DFT results

- rhombohedral Li6CuF12 in #148: r²SCAN μ_0M 0.062 T, spin polarization P at the Fermi energy -100 %
- monoclinic Ba2Sr3Au2 in #12: r²SCAN μ_0M 0.016 T, spin polarization P at the Fermi energy -8 %
- trigonal Cs3RbCr2Br9 in #164: r2SCAN+U+rVV10 μ_0M 0.16 T
- orthorhombic Cu3OsCl8 in #21: r²SCAN μ_0M 0.14 T, spin polarization P at the Fermi energy -97 %